{"compound": "hexagonal Tb3WO6(BO3)", "space_group": "P63, #173", "method": "r2SCAN", "unit cell volume (28 atoms) [Å³]": 333.8, "volume per atom [Å³]": 11.92}
{"compound": "cubic ZrCo2In", "space_group": "Fm-3m, #225", "method": "LDA", "unit cell volume [Å³]": 228.4, "number of atoms in the cell": 16}
{"compound": "monoclinic Tl2PdF8", "space_group": "C2/m, #12", "method": "r2SCAN", "unit cell volume [Å³]": 313.7, "number of formula units Z": 2}
{"compound": "L12 trititanium aluminide", "method": "MACE-MPA-0 (machine-learned potential)", "unit cell volume [Å³]": 66.50, "number of formula units Z": 1}